Computed values

crystal; symmetry; method; result
SnTi2Ba3O9; #35; PBEsol; cell volume V (Z = 2) 396.4 Å³
Pd2Pr3Ge3; #63; r2SCAN; volume of the conventional unit cell (32 atoms) 744.3 Å³
Ga2B2AsPSb2; #5; B3PW91; unit cell volume (16 atoms) 314.1 Å³
Ga3Co6Mn6Ge; #166; r2SCAN; "unit cell volume (hexagonal axes) 582.2 Å³; number of atoms in the cell 48; volume per atom 12.13 Å³"
ordered Cd0.5Hg0.5ClBr; #11; PBE+D3(BJ); unit cell volume (12 atoms) 332.8 Å³
Al24In8SbP31; #160; r2SCANh; "unit cell volume (hexagonal axes) 4193 Å³; number of formula units Z 3"
Zn3Mg2Ba2; #12; r2SCAN; "unit-cell volume 369.2 Å³; number of formula units Z 2; volume per atom 26.37 Å³"
rock-salt ZrC; Fm-3m; r2SCAN; "volume of the conventional unit cell 104.6 Å³; number of formula units Z 4"